Formula; Space group; Functional; Electronic permittivity by r2SCAN; experiment
KYTe2; R-3m; r2SCAN meta-GGA; 5.90; -
rhombohedral CaCdO2; R-3m; r2SCAN meta-GGA; 4.25; -
monoclinic Cs2KP7; Cm; r2SCAN meta-GGA; 4.25; -
CsAuTe; Pmma; r2SCAN meta-GGA; 5.55; -
Hf7Ge3O20; C2; r2SCAN meta-GGA; 4.48; -
monoclinic K2BrCl5; P2_1/m; r2SCAN meta-GGA; 3.28; -
tetragonal ZCTC (CdZn(SCN)4); I-4; r2SCAN meta-GGA; 3.18; -
tetragonal beryllium polyphosphate (BeP2O6); P4_32_12; r2SCAN meta-GGA; 2.45; -
monoclinic CsScSn2O6; C2/m; r2SCAN meta-GGA; 3.55; -
Ba2BiScO5; I4mm; r2SCAN meta-GGA; 4.80; -
monoclinic NaLi4AuO4; C2/m; r2SCAN meta-GGA; 3.60; -
rhombohedral K2TiWO6; R3m; r2SCAN meta-GGA; 5.11; -
triclinic TlAl2TeBr5; P-1; r2SCAN meta-GGA; 3.24; -
orthorhombic KAlSiTe4; I222; r2SCAN meta-GGA; 5.81; -
orthorhombic Ba3Cu2S2F4; Fmmm; r2SCAN meta-GGA; 3.90; -
orthorhombic SrBiS2Br; Pnma; r2SCAN meta-GGA; 5.86; -
orthorhombic BeGeN2; Pmc2_1; r2SCAN meta-GGA; 4.90; -
cubic LiTl2ScCl6; Fm-3m; r2SCAN meta-GGA; 3.76; -
orthorhombic NaLi2GaP2; Pmc2_1; r2SCAN meta-GGA; 8.20; -
orthorhombic In2IBr; Pmma; r2SCAN meta-GGA; 8.16; -
tetragonal BeGa2S4; I-42m; r2SCAN meta-GGA; 5.50; -
monoclinic AgAuS; P2_1/m; r2SCAN meta-GGA; 9.15; -
hexagonal dirubidium selenide (Rb2Se); P-62m; r2SCAN meta-GGA; 3.50; -
trigonal SrMg2P2; P-3m1; r2SCAN meta-GGA; 6.81; -
monoclinic PbPdSi(P2O7)2; P2_1/m; r2SCAN meta-GGA; 3.31; -
NaTlSe2; R-3m; r2SCAN meta-GGA; 8.92; -
tetragonal CaAc2Te4; I-42d; r2SCAN meta-GGA; 8.41; -
tetragonal Ca2CdN2; I4/mmm; r2SCAN meta-GGA; 6.59; -
Sr2OTe; P4/nmm; r2SCAN meta-GGA; 4.77; -
bixbyite In2O3; Ia-3; r2SCAN meta-GGA; 4.32; electronic permittivity = 4.08 (single crystal)
K2LiBP2; Immm; r2SCAN meta-GGA; 4.76; -
rhombohedral RbKTa2O6; R3m; r2SCAN meta-GGA; 4.85; -